First-principles data

- In2TeSe2 (C2/m): HSE06 with spin–orbit coupling intrinsic thermopower at 600 K with a scattering rate proportional to the density of states -666 μV/K, intrinsic thermopower at 900 K with a scattering rate proportional to the density of states -388 μV/K
- NaSr₂AlP₃ (C2/m): r2SCAN sodium phonon band centre 153 cm-1, strontium phonon band centre 110 cm-1, aluminum phonon band centre 297 cm-1, phosphorus phonon band centre 233 cm-1
- HfVAl₂ (P4/mmm): HSE06 density of states N(E) averaged over approximately E_F ± 0.2 eV 0.516 states/eV per atom, average electron speed at the Fermi level 4.016 10⁵ m/s, G_H 79.15 GPa, polycrystalline Young's modulus (Hill) 197.4 GPa, stiffness matrix element C11 260.7 GPa, stiffness matrix element C12 53.40 GPa
- Ag₂RuBr₆ (R3̄), two-dimensional crystal, 1 layer: HSE06+D3(BJ) calculated band-gap energy 0.8 eV
- Ca₃Ni₂O₇ (Cmc2₁): HSE06 electron band mass 0.41 m_0
- Sc₄TiPd₅ (P4/mmm): r2SCAN width of the photon-energy range with hyperbolic dispersion 0.00 eV, interband ε_2 averaged over 800–2500 nm 21
- Y3Al4Ge2 (P-62m): r2SCAN (remark: metallic, and in good metals electrons carry most of the heat) electronic part of the thermal conductivity at 300 K derived from the electrical resistivity via the W–F law 7.8 W/mK, K/G 1.69, longitudinal speed of sound 5.63 km s⁻¹, sound velocity v_T (shear mode) 3.24 km s⁻¹, Debye-averaged speed of sound 3.60 km s⁻¹, Debye temperature θ_D 393 K, amorphous limit of the lattice thermal conductivity 0.91 W/mK
- amorphous HfO (atomic ratio Hf:O = 33.3:66.7), Cuᵢ defect, mean over sites: HSE06 (remark: this method failed its lab check; a learned potential made the glass) acceptor level (0/-) above E_v 4.11 eV, acceptor level (0/-) below E_c 1.51 eV, transition level (+/-) above E_v 4.47 eV, transition level (+/-) below E_c 1.14 eV
- Sr₂CuZn₄Ga₃ (P4̄m2): r2SCAN spectral position of the reflectivity minimum 600 nm, reflectance at the dip minimum 61 %
- C2H10Ce2F10N2 (C2/c): r²SCAN+rVV10 shifted to the HSE06 gap threshold energy for direct absorption of 1 per micrometer 4.26 eV, calculated optical absorption onset relative to E_g 0.02 eV, threshold energy for direct absorption of 10 per micrometer 4.34 eV, direct absorption coefficient at 589 nm 0.00 per μm, theoretical maximum power conversion efficiency of a 0.5 μm thick solar cell from direct absorption 0.0 %
- Cd₃HgS₃Se (Amm2), neutral Cd_Hg defect, 32-atom cell: evGW0@r²SCAN calculated widest band gap in the vicinity of the Fermi level 1.245 eV, calculated gap between the highest occupied and lowest unoccupied levels 1.245 eV
- Ba₃Mo₂O₉ (R3̄c): r²SCAN+rVV10 max. AOFM for longitudinal acoustic waves 4.84 10⁻¹⁵ s³/kg, maximum Brillouin figure of merit n⁷p²/(ρv) 169.7 10⁻⁹ m² s/kg, pressure derivative of the average refractive index (dn/dP) 8.51 10⁻³ per GPa, max. stress optical coefficient (SOC) 12.8 per TPa
- Ba4O3 (R-3m): rev-vdW-DF2 barrier height for layer gliding 0.54 meV Å⁻², interlayer sliding barrier (at the harder gap if there are two) 0.54 meV Å⁻²
- Sr₂Ag₃ZnIn₄ (P4̄m2): r2SCAN occupation n_5p per In atom 2.7, barycentre of the filled part of the In 5p band referenced to the Fermi energy -2.22 eV
- C6H6N10O8 (P-1): r²SCAN+rVV10 energy above the ground-state hull 600 meV atom⁻¹, cohesive energy of the solid 4.48 eV atom⁻¹, mass density 1.98 g cm⁻³
- BaTaSbS6 (P312): HSE06 calculated minimum direct band gap 1.04 eV, calculated band gap with SOC 0.89 eV, calculated lowest direct energy gap with spin–orbit effects 0.99 eV
- scheelite LuNbO₄, Vac_Lu defect: r²SCAN with HSE06 band edges (remark: further charges may be stable) no. of unpaired electrons for defect charge +2 1, no. of unpaired electrons for defect charge -1 0.00, no. of unpaired electrons for defect charge -3 0.00
- P2O5 (P41212): r2SCAN enthalpy of formation -2.1 eV atom⁻¹ [measured: P4O10 (phase not stated): formation enthalpy = -713.2 kcal/mol, or -2.209 eV/atom (298 K, relative to white phosphorus)]
- vertical CaFI/WTeS heterostructure of monolayers: HSE06 with r²SCAN's spin-orbit shift calculated energy gap of WTeS 1.65 eV, calculated energy gap of CaFI 5.25 eV
- BaSe (100) [Fm3̄m] covered by SrCN₂ (011̄2) [R3̄m]: r²SCAN+rVV10 with HSE06 band edges valence-band edge of SrCN₂ above that of BaSe -0.632 eV, conduction-band edge of SrCN₂ above that of BaSe 1.11 eV
- amorphous Si-Al-O-N (cation ratio Si:Al = 75:25, N/(N+O) = 0.71): r²SCAN+rVV10 (remark: a learned potential made the glass) ρ 2.933 g cm⁻³, E-modulus 200.836 GPa, mean number of nearest neighbours around a cation 4.052, average nearest-neighbor bond length 1.756 Å, formation energy -1.618 eV atom⁻¹
- Ca₄YO(BO₃)₃ (Cm): r2SCAN occupation n_4d per Y atom 1.2, normalized first moment of the occupied Y 4d projected density of states about the VBM -2.27 eV, occupation n_2p per B atom 1.1, normalized first moment of the occupied B 2p projected density of states about the VBM -4.13 eV, occupation n_2p per O atom 5.1, normalized first moment of the occupied O 2p projected density of states about the VBM -2.28 eV
- SrNi₃Ge₂ (C2/m): r2SCAN average QTAIM atomic volume of Sr 18.6 Å^3, average QTAIM atomic volume of Ni 13.6 Å^3, average QTAIM atomic volume of Ge 19.8 Å^3
- Cu₂SO (Fmmm): PBEsol enthalpy of formation -0.3 eV atom⁻¹